Compound & Symmetry & System & Theory & Remark & Result \\
\hline
Mg$_{5}$Ir$_{6}$Si & Immm & - & r²SCAN & - & small-sphere absorption in water over the 400–700 nm range 22 μm²/μm³; small-sphere absorption in water over the 700–1350 nm range 6.7 μm²/μm³ \\
SnGe$_{3}$Se$_{3}$Te & Pm & - & PBE0@PBE & - & theoretical band-gap energy 1.55 eV \\
Al$_{7}$P$_{3}$As$_{4}$ & R3m & - & PET-OMAD-S (machine-learned potential) & - & lowest ω$_{opt}$(Γ) (< 0 if imaginary) 41.85 cm^-1; lattice thermal conductivity at 300 K, averaged over x, y and z 36.77 W m⁻¹ K⁻¹; lattice thermal conductivity perpendicular to the c axis at 300 K 42.90 W m⁻¹ K⁻¹; lattice thermal conductivity in the c direction at 300 K 24.53 W m⁻¹ K⁻¹; orientation-averaged phonon thermal conductivity at 300 K for isotopically pure material 36.77 W m⁻¹ K⁻¹ \\
YScAg$_{2}$S$_{4}$ & Cmm2 & - & TASK & - & average electron effective mass 0.87 m0 \\
Sr$_{3}$GeN$_{3}$ & R-3 & - & r²SCAN & - & compression modulus 70 GPa \\
TaHf$_{2}$S$_{2}$Se$_{4}$ & P3m1 & - & rVV10 & - & lowest ω$_{opt}$(Γ) (< 0 if imaginary) 19.43 cm^-1 \\
MgCd$_{2}$HgS$_{4}$ & Pm & - & MS-PBEl & - & ΔH$_{f}$ -0.68 eV/atom \\
orthorhombic YAlO$_{3}$ (100)/cubic ZrO$_{2}$ (110) interface & - & - & r2SCAN+rVV10 & - & interface separation energy 2.20 J/m^2; smallest cross-interface atomic separation 2.14 Å; interface dipole Δ -0.29 eV \\
HfSe$_{2}$ & R-3m & holes in the valence band & r2SCAN + SOC & The undoped crystal's own electrons and holes change the coefficient by 10 μV/K or more up to 10¹⁸ per cm³ at 600 K and up to 10¹⁹ at 900 K, and the second set's often at heavier doping and lower temperature too. Those values hang on the gap, and on giving electrons and holes the same relaxation time. r2SCAN usually makes a gap too narrow. HSE06 gives these bands a gap of 0.83 eV & thermopower at 900 K for a doping level of 1e+18 cm⁻³ 3 μV K⁻¹; thermopower at 900 K for a doping level of 1e+19 cm⁻³ 261 μV K⁻¹; thermopower at 900 K for a doping level of 1e+20 cm⁻³ 221 μV K⁻¹; thermopower at 900 K for a doping level of 1e+21 cm⁻³ 89 μV K⁻¹ \\
Sr$_{2}$Bi$_{2}$O$_{2}$S$_{3}$ & C2/m & - & r²SCAN & - & average volume per atom 22.9 Å3/atom \\
Ca2SnO4 & Pbam & - & r²SCAN & - & bulk/shear modulus ratio 1.86; v$_{l}$ 6.89 km/s; transverse wave speed c$_{T}$ 3.85 km/s; average sound speed v$_{avg}$ 4.29 km/s; Debye temperature θ$_{D}$ 543 K; minimum lattice contribution to the thermal conductivity 1.5 W m⁻¹ K⁻¹ \\
K2CuAs & Cmcm & - & r2SCAN + SOC & The undoped crystal's own electrons and holes change the coefficient by 10 μV/K or more up to 10¹⁸ per cm³ at 900 K, and the second set's often at heavier doping and lower temperature too. Those values hang on the gap, and on giving electrons and holes the same relaxation time. r2SCAN usually makes a gap too narrow. HSE06 gives these bands a gap of 1.87 eV & intrinsic Seebeck coefficient at 900 K with DOS scattering -760 μV K⁻¹ \\
BaGeP$_{2}$ & C2/c & - & r2SCAN+rVV10 & - & ΔE$_{hull}$ 25 meV per atom; cohesive energy E$_{c}$ 4.10 eV/atom; ρ 4.39 g cm⁻³ \\
Mo$_{2}$OsTe$_{4}$ & P-1 & - & HSE06 & - & theoretical lowest direct band-gap energy E$_{dir}$ 0.918 eV \\
C32H36Br2N4 & P-1 & - & r2SCAN+rVV10 & - & number of electrons in occupied 2p states per C atom 2.8; C 2p-band center vs. VBM (occupied states) -5.16 eV; number of electrons in occupied 1s states per H atom 0.7; H 1s-band center vs. VBM (occupied states) -5.52 eV; number of electrons in occupied 2p states per N atom 3.6; N 2p-band center vs. VBM (occupied states) -4.90 eV \\
RaHgO$_{2}$ & R-3m & - & r2SCAN+rVV10 shifted to the HSE06 gap & - & refractive index n (λ → ∞) 1.88; high-frequency relative permittivity 3.55; RI at 589 nm 1.93; static electronic birefringence 0.274; birefringence value (Δn) at λ = 589 nm 0.309; Abbe's number 23 \\
Au$_{3}$AsS$_{3}$ & P-3m1 & - & phonons at Γ and the response to a field (r2SCAN+rVV10) & - & static permittivity entered in the AMSET transport calculation 6.2; effective polar optical phonon energy ħω_po 21 meV \\
Ta$_{3}$Mo$_{2}$Ir & P4/mmm & - & r²SCAN & - & minimum tantalum–molybdenum bond distance d$_{min}$ 2.74 Å; minimum tantalum–iridium bond distance d$_{min}$ 2.79 Å \\
BaIr$_{2}$Ga$_{2}$B & P4/mmm & - & r²SCAN & - & main component V$_{zz}$ of the EFG tensor at Ba -8.23 ×10²¹ V/m²; EFG asymmetry (Ba) 0.00; magnitude of the Ba quadrupole coupling constant 47.0 MHz; max. NQR freq. (Ba) 23.5 MHz; main component V$_{zz}$ of the EFG tensor at Ga -0.45 ×10²¹ V/m²; EFG asymmetry (Ga) 0.00 \\
MgGa$_{2}$SiN$_{4}$ & I-42m & antisite Ga on the Mg sublattice & HSE06 & - & (1+/0) charge transition level above the VBM 4.15 eV; (1+/0) charge transition level below the CBM 0.05 eV \\
Fe$_{5}$O$_{3}$F$_{7}$ & C2 & - & r2SCAN+U & - & number of electrons in occupied 3d states per Fe atom 5.8; Fe 3d-band center vs. VBM (occupied states) -5.55 eV; number of electrons in occupied 2p states per O atom 5.2; O 2p-band center vs. VBM (occupied states) -3.71 eV; number of electrons in occupied 2p states per F atom 5.7; F 2p-band center vs. VBM (occupied states) -5.79 eV \\
TaV$_{5}$Pt$_{2}$ & P-4m2 & - & r²SCAN & - & ΔH$_{f}$ -0.48 eV/atom \\
Co$_{2}$AgAl$_{3}$ & P4/mmm & - & LDA & - & average volume per atom 12.5 Å3/atom \\
Mg4CdS5 & I-4m2 & Mg on Cd's site, in the growth that favours it most & r2SCAN with HSE06 band edges & - & formation energy ΔE$_{f}$ with the Fermi level at the center of the bandgap 0.00 eV \\